Within DFT (r2SCAN), TiCo4Ge6 (I-42m, No. 121) is found to have an energy above hull of 107 meV/atom, a cohesive energy of 4.38 eV/atom, a states at Fermi level of 0.49 per eV per atom, an unenhanced Sommerfeld coefficient of 12.5 mJ/(mol K²) and a density of 7.57 g/cm³. Within DFT (r2SCAN), Ba2NiIrGa6 (R-3m, No. 166) is found to have an energy above hull of 39 meV/atom, a cohesive energy of 3.80 eV/atom, a states at Fermi level of 0.43 per eV per atom, an unenhanced Sommerfeld coefficient of 10.1 mJ/(mol K²), a density of 7.28 g/cm³ and a formation energy with spin-orbit coupling of -0.514 eV/atom. Within DFT (r2SCAN), BaLaCu2O5 (P4/mmm, No. 123) is found to have an energy above hull of 20 meV/atom, a cohesive energy of 5.19 eV/atom, a states at Fermi level of 0.06 per eV per atom, an unenhanced Sommerfeld coefficient of 1.35 mJ/(mol K²) and a density of 6.77 g/cm³. Within DFT (r2SCAN), UCu2As2 (P-3m1, No. 164) is found to have an energy above hull of 3 meV/atom, a states at Fermi level of 0.38 per eV per atom, an unenhanced Sommerfeld coefficient of 4.45 mJ/(mol K²), a density of 9.11 g/cm³ and a formation energy with spin-orbit coupling of -0.564 eV/atom. Within DFT (r2SCAN), Ba2PdPt2 (C2/c) is found to have an energy above hull of 74 meV/atom, a cohesive energy of 4.66 eV/atom, a states at Fermi level of 0.27 per eV per atom, an unenhanced Sommerfeld coefficient of 3.20 mJ/(mol K²), a density of 10.14 g/cm³ and a formation energy with spin-orbit coupling of -0.713 eV/atom. Within DFT (r2SCAN), Ca2Au3Ga4Bi (P-4m2, No. 115) is found to have an energy above hull of 82 meV/atom, a cohesive energy of 3.30 eV/atom, a states at Fermi level of 0.31 per eV per atom, an unenhanced Sommerfeld coefficient of 7.3 mJ/(mol K²), a density of 8.84 g/cm³ and a formation energy with spin-orbit coupling of -0.497 eV/atom. Within r²SCAN+rVV10, NaCl-type scandium monobismuthide (ScBi) is found to have an energy above hull of 6 meV/atom, a cohesive energy of 4.24 eV/atom, a states at Fermi level of 0.16 per eV per atom, an unenhanced Sommerfeld coefficient of 0.74 mJ/(mol K²), a density of 7.88 g/cm³ and a formation energy with spin-orbit coupling of -0.841 eV/atom. Ir5In3 (Cmmm, No. 65) was studied in DFT (r2SCAN), where its energy above hull equals 175 meV/atom, its cohesive energy equals 5.34 eV/atom, its states at Fermi level equals 0.66 per eV per atom, its unenhanced Sommerfeld coefficient equals 12.48 mJ/(mol K²), its density equals 16.8 g/cm³ and its formation energy with spin-orbit coupling equals 0.029 eV/atom. Within DFT (r2SCAN), Zr4SnC2S (P-6m2, No. 187) is found to have an energy above hull of 0.0 meV/atom, a cohesive energy of 6.74 eV/atom, a states at Fermi level of 0.38 per eV per atom, an unenhanced Sommerfeld coefficient of 7.04 mJ/(mol K²), a density of 6.67 g/cm³ and a formation energy with spin-orbit coupling of -1.217 eV/atom. La4Ru2Pt (Cc, No. 9) was studied in DFT (r2SCAN), where its energy above hull equals 43 meV/atom, its cohesive energy equals 5.38 eV/atom, its states at Fermi level equals 0.61 per eV per atom, its unenhanced Sommerfeld coefficient equals 10.08 mJ/(mol K²), its density equals 8.58 g/cm³ and its formation energy with spin-orbit coupling equals -0.507 eV/atom. Within DFT (r2SCAN), Sc2Au3In5 (Cmc21) is found to have an energy above hull of 71 meV/atom, a cohesive energy of 3.51 eV/atom, a states at Fermi level of 0.32 per eV per atom, an unenhanced Sommerfeld coefficient of 7.5 mJ/(mol K²), a density of 9.64 g/cm³ and a formation energy with spin-orbit coupling of -0.500 eV/atom. RbAgCrTe3 (P21/m) was studied in r²SCAN+rVV10, where its energy above hull equals 34 meV/atom, its cohesive energy equals 3.10 eV/atom, its states at Fermi level equals 0.28 per eV per atom, its unenhanced Sommerfeld coefficient equals 3.96 mJ/(mol K²), its density equals 5.83 g/cm³ and its formation energy with spin-orbit coupling equals -0.555 eV/atom. Within DFT (r2SCAN), Ba3Au2Al7 (R-3m, No. 166) is found to have an energy above hull of 101 meV/atom, a cohesive energy of 3.56 eV/atom, a states at Fermi level of 0.46 per eV per atom, an unenhanced Sommerfeld coefficient of 13.0 mJ/(mol K²), a density of 5.84 g/cm³ and a formation energy with spin-orbit coupling of -0.392 eV/atom. LaZn2Sb2 (Cmcm) was studied in DFT (r2SCAN), where its energy above hull equals 118 meV/atom, its cohesive energy equals 2.94 eV/atom, its states at Fermi level equals 0.36 per eV per atom, its unenhanced Sommerfeld coefficient equals 4.30 mJ/(mol K²), its density equals 6.99 g/cm³ and its formation energy with spin-orbit coupling equals -0.553 eV/atom. Ba2SrSnO (Imma, No. 74) was studied in r²SCAN+rVV10, where its energy above hull equals 24 meV/atom, its cohesive energy equals 4.22 eV/atom, its states at Fermi level equals 0.016 per eV per atom, its unenhanced Sommerfeld coefficient equals 0.20 mJ/(mol K²), its density equals 5.41 g/cm³ and its formation energy with spin-orbit coupling equals -1.675 eV/atom. HfAlB4 (Immm, No. 71) was studied in DFT (r2SCAN), where its energy above hull equals 93 meV/atom, its cohesive energy equals 6.26 eV/atom, its states at Fermi level equals 0.17 per eV per atom, its unenhanced Sommerfeld coefficient equals 2.34 mJ/(mol K²), its density equals 7.34 g/cm³ and its formation energy with spin-orbit coupling equals -0.473 eV/atom.